Within DFT (r2SCAN), table salt (NaCl) is found to have a volume of the conventional unit cell of 173.4 Å³, a number of formula units Z of 4 and a volume per atom of 21.67 Å³.
TiGa3 (Pm-3m) was studied in SCAN, where its volume of the conventional unit cell (Z = 1) equals 60.84 Å³.
Within DFT-PBEsol, NaHf2N3 (P-3m1) is found to have a volume of the conventional unit cell of 74.26 Å³ and a number of atoms in the cell of 6.
Within DFT (r2SCAN), Na2ZnGeO4 (I-4, tetragonal) is found to have a volume of the conventional unit cell of 207.8 Å³, a number of formula units Z of 2 and a volume per atom of 12.99 Å³.